Calculated properties

- GeV4Te4S4 (F-43m, No. 216): DFT (r2SCAN) phonon free energy at 50 K 35 meV atom⁻¹, phonon free energy at 100 K 32 meV atom⁻¹, phonon free energy at 200 K 14 meV atom⁻¹, phonon free energy at 298 K -14 meV atom⁻¹, phonon free energy at 600 K -143 meV atom⁻¹, phonon free energy at 1000 K -371 meV atom⁻¹